First-principles data

With r2SCAN+rVV10 with HSE06 band edges, we obtain for a missing phosphorus atom in In<sub>2</sub>AsP (space group P-4m2) (remark: further charges may be stable) a zero phonon line (hole capture at charge -1) of 0.62 eV, a relaxation energy (hole capture at charge -1) of 0.19 eV, a mean phonon energy (hole capture at charge -1) of 13 meV, a lower bound on the Huang Rhys factor (hole capture at charge -1) of 14.2, a classical barrier to nonradiative capture (hole capture at charge -1) of 0.24 eV and an emission peak if radiative (hole capture at charge -1) of 0.43 eV.

Calculations on a missing nitrogen atom in C<sub>10</sub>H<sub>8</sub>Dy<sub>2</sub>N<sub>4</sub>O<sub>14</sub>S (space group C2/c) (8f (0.11, 0.29, 0.11)) with r2SCAN+rVV10 with HSE06 band edges yield a zero phonon line (hole capture at charge -1) of 3.37 eV, a relaxation energy (hole capture at charge -1) of 0.86 eV, a mean phonon energy (hole capture at charge -1) of 136 meV, a classical barrier to nonradiative capture (hole capture at charge -1) of 1.83 eV, an emission peak if radiative (hole capture at charge -1) of 2.51 eV and an emission width at 300 K (hole capture at charge -1) of 0.81 eV.